monoclinic CN3Ti4 in #13, (010) face, Ti2N2 termination above Ti2CN | DFT-r2SCAN | WF: 2.93 eV
Sc3SeS in P4/nmm, (001) surface | r²SCAN+D4 | WF: 3.89 eV
triclinic F13Sb2 in #2, (132) face, a half-occupied layer of F termination above F (out of Sb2F9), 2 F, a half-occupied layer of F, Sb2F8 (out of Sb2F9) and 2 F | r²SCAN+rVV10 (remark: The work function lies outside the usual range, so it may be wrong) | WF: 10.35 eV
rhombohedral Ca4RhAu3 intermetallic in #166, (10-10) face, 5.7 Å thin film | DFT-r2SCAN | WF: 2.87 eV
hexagonal barium magnesium silicide (Ba5Mg18Si13) in #189, (11-20) face, Ba2Si termination above 2 Mg | DFT-r2SCAN | WF: 2.69 eV
hexagonal yttrium ruthenium antimonide (Y6RuSb2) in #189, (10-10) face, 14.1 Å thin film | DFT-PBEsol | WF: 3.09 eV
monoclinic europium aluminum arsenide (Eu3Al2As4) in #15, (001) face, a half-occupied layer of Eu termination above Al | r²SCAN+rVV10 | WF: 2.81 eV
Mn2ZnO6 in P-31m, (10-11) surface, 11.9 Å film | DFT-r2SCAN | WF: 6.91 eV
hexagonal ZrAgAl intermetallic in #187, (11-20) face, 11.2 Å thin film | DFT-r2SCAN | WF: 4.28 eV
orthorhombic hafnium zirconium boride (Hf2ZrB4) in #71, (010) face | DFT-r2SCAN | WF: 3.80 eV
TbCu4In in F-43m, (100) surface, ending in half a plane of Tb over 2 Cu | DFT-r2SCAN | WF: 3.03 eV
tetragonal gold tin selenide (AuSn3Se2) in #139, (110) face | DFT-r2SCAN | WF: 4.14 eV
monoclinic potassium titanium selenide (KTi5Se8) in #12, (100) face, Se termination above Ti | DFT-r2SCAN | WF: 4.51 eV
orthorhombic BaIn2Ga intermetallic in #38, (010) face, 10.1 Å thin film | DFT-HSE06 | WF: 3.49 eV
hexagonal AuInBi intermetallic in #186, (11-20) face, 9.0 Å thin film | DFT-HSE06 (remark: doubtful) | WF: 3.89 eV
YMg2In3 in Cmmm, (131) surface | DFT-r2SCAN | WF: 3.80 eV
orthorhombic tungsten cobalt boride (W2CoB2) in #71, (011) face, non-spin-polarized | DFT-r2SCAN | WF: 4.53 eV
tetragonal yttrium magnesium germanide (Y2MgGe2) in #127, (110) face | DFT-r2SCAN | WF: 3.39 eV
HfTi2N3 in P-3m1, (01-12) surface | DFT-r2SCAN | WF: 2.45 eV
orthorhombic Mg2Zn intermetallic in #72, (011) face | DFT-r2SCAN | WF: 3.79 eV
Y2Ni3RhGa4 in P-4m2, (001) surface, ending in Y over Ga | DFT-r2SCAN | WF: 2.72 eV
tetragonal Ca3Pd2 intermetallic in #127, (100) face, 15.4 Å thin film | HISS | WF: 3.01 eV
tetragonal CoGa4Al intermetallic in #140, (211) face, non-spin-polarized | DFT-r2SCAN | WF: 4.32 eV
tetragonal neodymium cobalt silicide (NdCoSi3) in #107, (101) face, Si termination above Si and Co | DFT-r2SCAN | WF: 4.78 eV
monoclinic Sc4Zn intermetallic in #12, (40-3) face | DFT-PBEsol | WF: 3.25 eV
rhombohedral LaIr3 intermetallic in #166, (10-11) face | DFT-r2SCAN | WF: 2.99 eV
barium gold germanide (Ba3Au2Ge4), (001) thin film, around 9 Å in thickness, indices relative to the ordered structure's axes, outermost Ba exchanged for La | rev-vdW-DF2 | WF: 4.07 eV
rhombohedral Hf3NbAl8 intermetallic in #160, (10-11) face, Al termination above Hf, 3 Al, Hf, Al and Nb | DFT-r2SCAN | WF: 4.09 eV
rhombohedral strontium rhodium oxide (Sr4RhO6) in #167, (02-21) face, O (out of Sr2O2) termination above O and Sr2Rh | DFT-r2SCAN | WF: 3.61 eV
rhombohedral titanium chromium carbide (Ti4CrC5) in #166, (10-11) face, a half-occupied layer of Ti termination above a half-occupied layer of C, Ti, C, a half-occupied layer of Ti and C | DFT-r2SCAN | WF: 3.90 eV
rhombohedral Ba2SrCa intermetallic in #160, (11-20) face, 6.2 Å thin film | r²SCAN+SOC | WF: 2.48 eV
ZrTa4Mn5 in R-3m, (10-14) surface, no spin | DFT-r2SCAN | WF: 4.07 eV